* Ba6Fe4Ga2Si3O21 in P2: r2SCAN+U cell volume 1137 Å³, number of formula units Z 2
* ScGe2SbSeS4 in Cm: DFT (r2SCAN) unit cell volume (18 atoms) 432.9 Å³, volume per atom 24.05 Å³
* InGa4As4P in I-4: DFT-PBEsol unit cell volume (20 atoms) 462.0 Å³
* Pt6TaGeSi in P-6: DFT-PBEsol unit-cell volume (9 atoms) 138.7 Å³, volume per atom 15.41 Å³
* Pb2EuSbO6 in R-3: DFT (r2SCAN) unit cell volume (hexagonal axes) 444.6 Å³, number of atoms in the cell 30
* MgZrO3 in R-3: hybrid DFT (HSE06) cell volume (hexagonal axes, 30 atoms) 347.1 Å³
* Pt4PdNi7 in P-1: DFT-PBEsol cell volume 149.4 Å³, number of formula units Z 1
* Ti5C3Si2 in C2/m: DFT (r2SCAN) volume of the conventional unit cell 247.1 Å³, number of atoms in the cell 20
* CaYB3C2 in Amm2: DFT-PBEsol unit-cell volume 167.3 Å³, number of atoms in the cell 14, volume per atom 11.95 Å³
* Cs2Al5F17 in Cmmm: r2SCAN+rVV10 cell volume 646.6 Å³, number of atoms in the cell 48
* Ce9Ni26P12 in P-6m2: DFT (r2SCAN) volume of the conventional unit cell (47 atoms) 670.7 Å³
* MgCd2ZnTe3S in Cm: hybrid DFT (HSE06) unit cell volume (16 atoms) 487.9 Å³